Calculations on Al2InScN4 in #6 with PET-OMat-S (machine-learned potential) yield a cell volume of 101.8 Å³, a number of atoms in the cell of 8 and a volume per atom of 12.72 Å³.
Calculations on Al2InB2As5 in #44 with DFT (PBEsol) yield a cell volume of 389.7 Å³ and a number of atoms in the cell of 20.
Calculations on CuBeSeTe in #9 with DFT (r2SCAN) yield a cell volume (Z = 4) of 338.4 Å³.
Calculations on Cu2TeSe6 in #162 with hybrid DFT (HSE06) yield a cell volume (9 atoms) of 183.4 Å³ and a volume per atom of 20.38 Å³.
Calculations on Rb4CsCl5 in #71 with r2SCAN+D3(BJ)-ATM yield a cell volume of 736.9 Å³ and a number of atoms in the cell of 20.
With DFT (r2SCAN), we obtain for Zn3CuBa3 in #12 a cell volume (28 atoms) of 861.3 Å³.
With PET-MAD-S 1.6+D3(BJ) (machine-learned potential), we obtain for Zn3MgSTe3 in #6 a cell volume (8 atoms) of 213.6 Å³.
Calculations on NbYO4 in #65 with DFT (PBE) yield a cell volume of 161.6 Å³, a number of formula units Z of 2 and a volume per atom of 13.47 Å³.